[HSE06] amorphous La2O3, interstitial Ti (remark: this method failed its lab check; a learned potential made the glass): standard deviation of the (+4/+3) trap level above EV among sites = 0.21 eV, standard deviation of the (+3/+2) trap level above EV among sites = 0.39 eV, standard deviation of the (+2/+1) trap level above EV among sites = 0.13 eV, standard deviation of the (+1/0) trap level above EV among sites = 0.23 eV, standard deviation of the (+4/+2) trap level above EV among sites = 0.24 eV, standard deviation of the (+3/+1) trap level above EV among sites = 0.23 eV